When the 57Fe Mössbauer spectrum of AcB2CoFe (I-4m2) is calculated with r2SCAN, the Fe isomer shift δ (vs. α-Fe) is -0.14 mm/s, the Fe Mössbauer ΔEQ is 0.91 mm/s, the Fe-site Vzz is 5.48 ×10²¹ V/m², the asymmetry parameter η of the Fe EFG tensor is 0.00 and the μ_spin in the Fe atomic sphere is 0.74 Bohr magnetons.